Computed values

According to r2SCAN+D4, monoclinic Ge$_{3}$MoTe$_{3}$O$_{2}$F$_{16}$ (C2) has a cell volume V (Z = 4) of 1518 Å³ and a volume per atom of 15.18 Å³.
According to rev-vdW-DF2, Sn4SSe3 (Pm) has a cell volume V of 213.5 Å³ and a number of atoms in the cell of 8.
According to DFT-PBE, RuIrSi4 (R-3m) has a cell volume V (hexagonal axes, 18 atoms) of 279.2 Å³ and a volume per atom of 15.51 Å³.
At the MACE-MPA-0 (machine-learned potential) level, trigonal CaCu$_{2}$Se$_{2}$ (P$\bar{3}$m1) shows a cell volume V (5 atoms) of 100.1 Å³.
According to DFT-PBEsol, hexagonal Sc$_{3}$Co$_{2}$Ag$_{3}$ (P$\bar{6}$2m) has a cell volume V (8 atoms) of 132.5 Å³ and a volume per atom of 16.56 Å³.
According to BEEF-vdW, orthorhombic FrPdH (Cmcm) has a cell volume V (Z = 4) of 359.8 Å³.
At the DFT-r2SCAN level, monoclinic Mn$_{2}$TiO$_{6}$ (Pc) shows a cell volume V of 170.3 Å³ and a number of atoms in the cell of 18.
At the DFT-r2SCAN level, cubic LiPtSn$_{2}$ (Fm$\bar{3}$m) shows a cell volume V of 302.6 Å³ and a number of atoms in the cell of 16.
At the DFT-r2SCAN level, triclinic Ag$_{6}$ZnGa (P$\bar{1}$) shows a cell volume V (8 atoms) of 141.0 Å³ and a volume per atom of 17.63 Å³.
According to SevenNet-l3i5 (machine-learned potential), gamma''-NbNi$_{3}$ has a cell volume V of 99.36 Å³ and a number of formula units Z of 2.
At the MS2 level, Ag2TiF6 (P-31m) shows a cell volume V of 130.1 Å³ and a number of formula units Z of 1.
According to PET-OMat-S (machine-learned potential), tetragonal CoCu$_{2}$Ti (P4mm) has a cell volume V of 50.60 Å³, a number of atoms in the cell of 4 and a volume per atom of 12.65 Å³.
At the r2SCAN+rVV10 level, tetragonal PrBi$_{2}$O$_{4}$I (P4/mmm) shows a cell volume V (8 atoms) of 153.0 Å³.
According to PET-OMat-S (machine-learned potential), monoclinic Ti$_{4}$VSe$_{8}$ (C2/m) has a cell volume V of 539.7 Å³ and a number of atoms in the cell of 26.
According to DFT-r2SCAN, tetragonal CdMg$_{4}$O$_{5}$ (I$\bar{4}$m2) has a cell volume V (20 atoms) of 253.0 Å³.
At the PET-OMat-S (machine-learned potential) level, PbTiO3 (P63/mmc) shows a cell volume V of 388.4 Å³ and a number of atoms in the cell of 30.